First-principles data

Formula  Symmetry  Case  Functional  Remark  Result
Zr2Ir5AlB2  P4/mbm  -  r2SCAN  -  mass density 14.45 g cm⁻³; E_compound − E_competing phases 53 meV per atom; cohesive energy (E_coh) 7.20 eV/atom; electronic DOS g(E_F) 0.31 per eV per atom
PdTiGe  Pnma  -  r2SCAN+SOC  The undoped crystal's own electrons and holes change the coefficient by 10 μV/K or more up to 10²⁰ per cm³ at 300 K, up to 10²¹ at 600 K and up to 10²¹ at 900 K, and the second set's often at heavier doping and lower temperature too. Those values hang on the overlap, and on giving electrons and holes the same relaxation time. HSE06 gives these bands no gap  300 K thermoelectric power (TEP) without doping 21 uV/K; 600 K thermoelectric power (TEP) without doping 18 uV/K; 900 K thermoelectric power (TEP) without doping 15 uV/K
Ca2Mg5Zn4  Immm  -  r2SCAN  -  (ρλ)_max (worst transport axis) 19.4 ×10⁻¹⁶ Ω m²
ZnSn2O3  Pmn21  atomically thin sheet, layer number N = 1  LDA  doubtful  hole effective mass m_h* harmonically averaged over directions 2.042 m0
Cu2S  P21  -  r2SCAN  -  minimum copper–sulfur bond distance d_min 2.17 Å
Mg2SnGeN4  Pmn21  Sn vacancy  r2SCAN with HSE06 band edges  further charges may be stable  PL FWHM (300 K, hole capture, initial charge +1) 0.56 eV
ZrTa3Pt2Ge4  P-1  -  HSE06  doubtful: it includes the strain energy of another functional's geometry  heat of formation -0.55 eV/atom
MoGe2  Pnma  -  r2SCAN  -  average phonon frequency of the Mo atoms 219 cm^-1; average phonon frequency of the Ge atoms 194 cm^-1
Au3V2  P4/nmm  -  r2SCAN  -  mean imaginary part of the interband dielectric function from 800 to 2500 nm 28
Y8As3PTe4  R-3m  -  r2SCAN+rVV10  -  electron occupation of the 4d subshell per yttrium atom 2.1; electron occupation of the 4s subshell per arsenic atom 1.5; occupied As 4s band centre relative to E_F -11.41 eV; electron occupation of the 4p subshell per arsenic atom 3.9; occupied As 4p band centre relative to E_F -3.31 eV; electron occupation of the 3p subshell per phosphorus atom 4.0
gallium nitride channel with an amorphous Nb0.9Sr0.1O2.35 dielectric  -  -  r2SCAN with hybrid band edges  a learned potential made the glass  barrier height for holes going from GaN to Nb0.9Sr0.1O2.35 1.32 eV
PtRbO2  Cmcm  -  r2SCAN  -  cell volume per atom 21.9 A^3/atom
La3CuSiS7  P63  -  r2SCAN  -  band gap pressure coefficient -9.8 meV/GPa; calculated slope of E_g versus the natural logarithm of volume 0.65 eV; calculated dE_g^dir/d ln V 0.18 eV; K 66.3 GPa
Zn2Sr3Sb4  C2/m  -  r2SCAN+rVV10  -  plasma energy 1.32 eV; Fermi-surface rms average of v_F 4.18 ×10⁵ m/s; ρλ 126 ×10⁻¹⁶ Ω m²; lowest plasma frequency ω_p 0.41 eV; maximum Drude plasma frequency 1.70 eV; figure of merit ρλ along the optimal transport axis 79.1 ×10⁻¹⁶ Ω m²
VRb2KO4  I-42m  under 2.5 GPa pressure  PBEsol  -  lowest Γ-point phonon frequency excluding acoustic modes (imaginary reported as negative) 27.68 cm^-1; average high-frequency dielectric constant 2.901; zero-frequency electronic refractive index (directional average) 1.703; extraordinary minus ordinary refractive index -0.020
Ca3MoO5  Cc  -  r2SCAN  -  heat of formation -2.82 eV/atom
MoTaC2  P4/mmm  -  r2SCAN  -  net spin moment 0.00 μ_B/atom
Bi2GaIn8  Immm  -  r2SCAN  -  imaginary part of the interband dielectric function at 0.5 eV 185; imaginary part of the interband dielectric function at 0.75 eV 111; imaginary part of the interband dielectric function at 1 eV 83; imaginary part of the interband dielectric function at 1.25 eV 70; imaginary part of the interband dielectric function at 1.5 eV 50; imaginary part of the interband dielectric function at 2 eV 22
WNi3Zn2  P4/mmm  -  r2SCAN  metallic, and in good metals electrons carry most of the heat  κ_e (Wiedemann–Franz, 300 K) 61 W/(m·K); B/G ratio 2.15; P-wave velocity V_P 5.35 km/s; shear-wave speed c_s 2.87 km/s; average sound velocity 3.20 km/s; Debye temperature (Θ_D) 416 K; minimum lattice contribution to the thermal conductivity 1.2 W/(m·K)
PtSm2BaO5  P4/mbm  -  r2SCAN  -  rms vibrational amplitude of barium in the c direction at 298 K 0.098 Å; rms displacement of Ba perpendicular to c at 298 K 0.086 Å; rms vibrational amplitude of samarium in the c direction at 298 K 0.069 Å; rms displacement of Sm perpendicular to c at 298 K 0.063 Å; rms vibrational amplitude of platinum in the c direction at 298 K 0.051 Å; rms displacement of Pt perpendicular to c at 298 K 0.062 Å
diamond cubic Si  Fd-3m  Te on Si's site  HSE06  shallow levels aren't counted  q_max (most positive stable charge) 2 e; lowest stable charge state 0 e
NbHfC2  R-3m  -  the bands' velocities (r2SCAN, with PBEsol's spin-orbit correction)  -  ħω_p (r²SCAN) 5.83 eV
RhLaSr2Ba  P4/mmm  -  r2SCAN  -  plasma energy 2.14 eV; Fermi-surface rms average of v_F 3.08 ×10⁵ m/s; ρλ 35.6 ×10⁻¹⁶ Ω m²; lowest plasma frequency ω_p 2.10 eV; maximum Drude plasma frequency 2.22 eV; figure of merit ρλ along the optimal transport axis 31.7 ×10⁻¹⁶ Ω m²
Al4ZnCa3O10  Pca21  -  r2SCAN  -  compression modulus 105 GPa
MnCrP  P-62m  -  r2SCAN  -  modulus of rigidity 59.2 GPa; E-modulus 142 GPa; ν 0.20; mass density 5.60 g cm⁻³; K 79.0 GPa; Ranganathan–Ostoja-Starzewski anisotropy index 0.01
ZrB2 on SiGe(110)  -  -  r2SCAN  -  specific interfacial energy 1.36 J m-2
CsSbClF3  I-42m  -  r2SCAN  -  dimensionless Fröhlich hole–phonon coupling constant 11.0; effective longitudinal optical phonon frequency 24 meV
AgPt7  Fm-3m  -  r2SCAN  -  DOS within ~0.2 eV of E_F 1.231 states/eV per atom
monolayer h-BN on Nb(100)  -  -  r2SCAN+rVV10 with HSE06 band edges  -  Schottky barrier height for electrons 1.631 eV; Schottky barrier height for holes 3.99 eV
AmNiAtO6  P312  -  r2SCAN+U  -  modulus of the Ni atomic spin moment with SO coupling 1.62 μ_B; modulus of the Am atomic spin moment with SO coupling 4.11 μ_B; net spin moment with SOC 5.86 μB per formula unit
Pd2ZrSb  P63/mmc  -  HSE12  -  calculated band gap 0.00 eV
LiYSiO4  P21/c  -  r2SCAN  -  specific heat c_v at 298 K 0.640 J/g·K